Calculated properties

Calculations on Zr3Re3OsBe2 (P4_322, no. 95) with DFT (r2SCAN) yield a volume of the conventional unit cell of 571.0 Å³, a number of formula units Z of 4 and a volume per atom of 15.86 Å³. With SevenNet-0 (machine-learned potential), we obtain for La2Pd2PSbO2 (P4mm, no. 99) (remark: doubtful: it relaxed to a cell whose proportions differ from the given one's by over 8%) a volume of the conventional unit cell (Z = 1) of 158.3 Å³ and a volume per atom of 19.79 Å³.